| compound | space group | method | result |
|---|---|---|---|
| Tl3RhO6 | R-3 | DFT (r2SCAN) | thallium 6s density of states at the Fermi energy per eV per thallium atom 0.004; thallium 6p density of states at the Fermi energy per eV per thallium atom 0.009; rhodium 4d density of states at the Fermi energy per eV per rhodium atom 0.50; oxygen 2p density of states at the Fermi energy per eV per oxygen atom 0.044 |
| Ca2Rh2As | C2/c | DFT (r2SCAN) | calcium 3d density of states at the Fermi energy per eV per calcium atom 0.087; rhodium 4d density of states at the Fermi energy per eV per rhodium atom 0.17; arsenic 4s density of states at the Fermi energy per eV per arsenic atom 0.023; arsenic 4p density of states at the Fermi energy per eV per arsenic atom 0.15 |